1. BaCaFeO6Sr [I-4m2]: r²SCAN+rVV10 (remark: another spin order may be lower) total magnetic moment 4.0 μB per formula unit
2. A15 GaNb3: DFT (PBE) net magnetic moment 0.00 μB/formula unit